Formula & Space group & Functional & Remark & Speed of longitudinal sound waves [km/s] & Minimum phonon thermal conductivity [W/m-K] \\
\hline
Sr2PtAl7 & P-4m2, tetragonal & r²SCAN & metallic, and in good metals electrons carry most of the heat & 4.94 & 0.73 \\